Computed values

r2SCAN run on Zr5Sc in No. 189 finished: unit-cell volume = 141.4 Å³, number of atoms in the cell = 6